{"compound": "MnIr5", "space_group": "Cm", "method": "r2SCAN", "volume of the conventional unit cell (Z = 2) [Å³]": 169.2}